Compound & Space group & Functional & Result \\
\hline
Li3SrMnN3 & R-3 & r²SCAN shifted to the HSE06 gap & computed absorption onset relative to the band gap 0.02 eV; direct optical absorption onset E$_{onset}$ at 10 μm⁻¹ 2.74 eV; absorption coefficient at 589 nm from direct transitions 0.00 per μm; theoretical maximum power conversion efficiency of a 0.5 μm thick solar cell from direct absorption 8.7 % \\
Ag2ClF2 & Fddd & r²SCAN shifted to the HSE06 gap & computed absorption onset relative to the band gap 0.06 eV; direct optical absorption onset E$_{onset}$ at 10 μm⁻¹ 1.09 eV; theoretical maximum power conversion efficiency of a 0.5 μm thick solar cell from direct absorption 28.4 % \\
AgPPtS$_{2}$ & Cmc2$_{1}$ & r²SCAN shifted to the HSE06 gap & computed absorption onset relative to the band gap 0.44 eV; direct optical absorption onset E$_{onset}$ at 10 μm⁻¹ 1.63 eV; absorption coefficient at 589 nm from direct transitions 26 per μm; theoretical maximum power conversion efficiency of a 0.5 μm thick solar cell from direct absorption 19.1 % \\
I$_{6}$In$_{2}$TiTl & P1 & r²SCAN+U+rVV10 shifted to the HSE06 gap & computed absorption onset relative to the band gap 0.07 eV; direct optical absorption onset E$_{onset}$ at 10 μm⁻¹ 2.78 eV; absorption coefficient at 589 nm from direct transitions 8.3 per μm; theoretical maximum power conversion efficiency of a 0.5 μm thick solar cell from direct absorption 23.8 % \\
Cl$_{4}$Np$_{2}$O$_{3}$ & P$\bar{1}$ & r²SCAN+rVV10 shifted to the HSE06 gap & computed absorption onset relative to the band gap 0.12 eV; direct optical absorption onset E$_{onset}$ at 10 μm⁻¹ 3.18 eV; absorption coefficient at 589 nm from direct transitions 0.00 per μm; theoretical maximum power conversion efficiency of a 0.5 μm thick solar cell from direct absorption 11.0 % \\
AgBi$_{2}$ClS$_{3}$ & P2$_{1}$/m & r²SCAN shifted to the HSE06 gap & computed absorption onset relative to the band gap 0.57 eV; direct optical absorption onset E$_{onset}$ at 10 μm⁻¹ 2.44 eV; absorption coefficient at 589 nm from direct transitions 1.9 per μm; theoretical maximum power conversion efficiency of a 0.5 μm thick solar cell from direct absorption 14.6 % \\
ordered CuIn$_{0.75}$Al$_{0.25}$Se$_{2}$ & P1 & r²SCAN shifted to the HSE06 gap & computed absorption onset relative to the band gap 0.04 eV; direct optical absorption onset E$_{onset}$ at 10 μm⁻¹ 2.24 eV; absorption coefficient at 589 nm from direct transitions 8.6 per μm; theoretical maximum power conversion efficiency of a 0.5 μm thick solar cell from direct absorption 31.2 % \\
Co$_{3}$Mn$_{3}$O$_{16}$Ti$_{2}$ & Cm & r²SCAN+U shifted to the HSE06 gap & computed absorption onset relative to the band gap 0.00 eV; direct optical absorption onset E$_{onset}$ at 10 μm⁻¹ 2.93 eV; absorption coefficient at 589 nm from direct transitions 0.00 per μm; theoretical maximum power conversion efficiency of a 0.5 μm thick solar cell from direct absorption 8.5 % \\